Computed values

Calculations on Te-for-Si substitution at the TiSi2(311)/Si(111) interface, TiSi2 in the C54 phase (1.3×10¹⁴ cm⁻²) with r2SCAN (remark: an idealized interface; this method failed its lab check) yield an n-type Schottky barrier height of 0.15 eV and a Schottky barrier height to p-type material, φ_Bp of 0.63 eV.
With r2SCAN, we obtain for A15 Nb3Ir (T = 600 K) a size of cubic forces relative to harmonic forces in per cent for classical thermal motion of 14, a percent of heat-carrying phonon scattering due to four-phonon processes of 9 and a percentage of lattice thermal conductivity from wave-like tunnelling of 3.